{"compound": "LaAgO3", "space_group": "Pbcm", "method": "DFT-r2SCAN", "mean vibrational wavenumber of the Ag sublattice [1/cm]": 200, "mean vibrational wavenumber of the La sublattice [1/cm]": 131, "mean vibrational wavenumber of the O sublattice [1/cm]": 394}
{"compound": "β-WB", "space_group": "Cmcm", "method": "DFT-r2SCAN", "mean vibrational wavenumber of the W sublattice [1/cm]": 156, "mean vibrational wavenumber of the B sublattice [1/cm]": 574}